Computed values

Q: What does LDA give for MoWC2 [P63/mmc]?
A: The cell volume per atom is 10.1 Å^3/atom.